Simulation summary

compound; symmetry; case; theory; average volume per atom [Å^3/atom]
Cd₃Hg₃S₂Te₄; P3m1, No. 156; -; SCAN+rVV10; 31.1
Sr5CaZn6; Cmmm; -; r²SCAN; 28.4
SnPt₃Te₈; P2/m, No. 10; -3% biaxial strain parallel to (010); r²SCAN; 26.7
TaMo₆; R3̄, No. 148; -; PET-OMat-S (machine-learned potential); 16.1